At the r2SCAN+U+rVV10 level, K₂TlCrBr₆ (potassium thallium chromium bromide) (#14) shows an E_hull of 21 meV/atom, a volumetric mass density of 4.26 g/cm³ and a ΔEf with SOC of -1.348 eV per atom.
At the a dielectric-dependent hybrid + SOC level, BaTiO3/PbSnO3 on BaTiO3(001) (remark: this method failed a lab check: barrier for electrons) shows a conduction band offset (PbSnO₃ relative to BaTiO₃) of 0.205 eV.
At the r2SCAN level, ZnSiAs2 (C222) shows a bulk modulus B of 77 GPa.
At the r2SCAN level, the La-Y-Co compound LaYCo (#71) (external pressure of 8 GPa) shows a wavenumber of the lowest-lying optical phonon at the Brillouin zone centre (negative if imaginary) of 59.87 cm^-1.
At the r2SCAN level, In₂₁Ti₁₉N₄₀ (indium titanium nitride) (#143) (spin polarization neglected) shows a volumetric mass density of 6.20 g/cm³, a cohesive energy of 5.02 eV per atom and a total DOS at the Fermi energy of 0.17 per eV per atom.
At the r2SCAN level, the (001) facet of cesium strontium iodide (CsSrI₃) (#63) shows a surface energy γ of 0.19 J/m^2.
At the HSE06 level, TlOsBr₆ (thallium osmium bromide) (#15) shows a calculated smallest direct band-gap energy Eg,dir of 1.11 eV.
According to r2SCAN+rVV10, Bi₂Sn₃Te₆ (bismuth tin telluride) (#166) has a ratio of bulk modulus to shear modulus of 1.55, a longitudinal elastic wave velocity (vl) of 3.10 km s⁻¹, a speed of sound (transverse waves) of 1.83 km s⁻¹, a mean sound velocity vm of 2.02 km s⁻¹, a θ_Debye of 188 K and a minimum lattice contribution to the thermal conductivity of 0.36 W/m-K.
According to r2SCAN+rVV10, K₃PaTe₄ (potassium protactinium telluride) (#65) has a formation energy of -1.20 eV per atom.
At the r2SCAN level, Ca3AuZn3 (C2/m) shows a color coordinate L* of 84, a CIELAB a* of 3, a b* of 4 and a C* of 5.
According to HSEsol, Sr2RuRhO6 (R-3) has a maximum atom-resolved spin moment of 1.993 μB.
According to r2SCAN+rVV10, a film of Pb(111) on Al₂O₃(100) (β-gallia type) has an interfacial spacing d of 3.38 Å.
At the r2SCAN level, amorphous Si₃₉Te₁₁Se₅₀ (at.%) (remark: a learned potential made the glass) shows a static dielectric constant ε0 of 7.253.
According to PBEsol, MgTi₄N₅ (magnesium titanium nitride) (#87) has a resistivity of a square wire of width 8 nm at room temperature of 18.5 uOhm cm.
According to r2SCAN+rVV10, C10H14B2Cl4N2O4Pt (P-1) has a B 2p electron count per atom (filled states) of 1.3, a VBM-referenced center of mass of the occupied B 2p partial DOS of -5.39 eV, a C 2p electron count per atom (filled states) of 2.8, a VBM-referenced center of mass of the occupied C 2p partial DOS of -5.46 eV, an O 2p electron count per atom (filled states) of 4.9 and a VBM-referenced center of mass of the occupied O 2p partial DOS of -4.67 eV.
At the r2SCAN+rVV10 level, Fm-3m Ca(110) on P63/mmc BaNiO3(10-10) (remark: this method failed a lab check: work of separation) shows an interface separation energy of 2.91 J/m^2.